DFT results

[LAK] Ge2S3Sn (P-3m1, #164): unit cell volume (Z = 1) = 136.3 Å³, volume per atom = 22.72 Å³
[r2SCAN+rVV10] I6SnV2 (P-31m, #162): unit cell volume (9 atoms) = 318.3 Å³
[r2SCAN+rVV10] Pb3Te4 (R-3m, #166): unit cell volume (hexagonal axes) = 712.5 Å³, number of formula units Z = 3
[PET-OMat-S (machine-learned potential)] FNiO3Sr2 (P4/nmm, #129): unit cell volume = 195.5 Å³, number of atoms in the cell = 14